DFT results

1. amorphous Tm₀.₇Al₀.₃O₀.₉₁N₀.₃₉/GaN: dielectric-dependent PBE0 (remark: a learned potential made the glass; 4f levels left out) calculated dielectric film band gap (Eg) 4.202 eV
2. amorphous Y₀.₈Ga₀.₂O₁.₅/4H-SiC: dielectric-dependent PBE0 (remark: a learned potential made the glass) calculated dielectric film band gap (Eg) 5.535 eV
3. amorphous Ta₀.₆B₀.₄O₂.₁/GaN: dielectric-dependent PBE0 (remark: a learned potential made the glass) calculated dielectric film band gap (Eg) 6.449 eV
4. amorphous La0.9Y0.1O1.09N0.27 on 4H-SiC: dielectric-dependent PBE0 (remark: a learned potential made the glass) calculated dielectric film band gap (Eg) 3.339 eV
5. amorphous Y₀.₉Al₀.₁O₁.₅/GaAs: dielectric-dependent PBE0 (remark: a learned potential made the glass; this method failed its lab check) calculated dielectric film band gap (Eg) 5.843 eV
6. amorphous Al₀.₉Ga₀.₁O₁.₅/Si: dielectric-dependent PBE0 (remark: a learned potential made the glass; this method failed its lab check) calculated dielectric film band gap (Eg) 6.798 eV
7. amorphous Si₀.₉Dy₀.₁O₁.₉₅/single-layer WS₂: dielectric-dependent PBE0 (remark: a learned potential made the glass; this method failed its lab check; 4f levels left out) calculated dielectric film band gap (Eg) 8.868 eV
8. amorphous P₀.₈Al₀.₂O₁.₆₇N₀.₄₂/GaN: dielectric-dependent PBE0 (remark: a learned potential made the glass) calculated dielectric film band gap (Eg) 8.527 eV
9. amorphous SiO₀.₄₄N₁.₀₄/SiGe₃: dielectric-dependent PBE0 (remark: a learned potential made the glass; this method failed its lab check) calculated dielectric film band gap (Eg) 5.788 eV
10. amorphous Sc₀.₈Y₀.₂O₁.₅/SiGe₃: dielectric-dependent PBE0 (remark: a learned potential made the glass; this method failed its lab check) calculated dielectric film band gap (Eg) 5.954 eV
11. amorphous GeₓTi₁₋ₓO₂ (x = 0.9)/GaN: dielectric-dependent PBE0 (remark: a learned potential made the glass) calculated dielectric film band gap (Eg) 6.745 eV